Simulation summary

r2SCAN, with a whole hole predicts that Si2ON2 (Cmc21) (element: O, hole: whole) has an O K-edge E_0 (first inflection, FCH) of 536.0 eV, a position of the first O K-edge XANES peak (full core hole) of 536.5 eV, an absorption cross-section at the first O K-edge peak with a full core hole of 1.648 Mb and a position of the most intense feature in the oxygen K-edge spectrum calculated with a full 1s hole of 536.5 eV.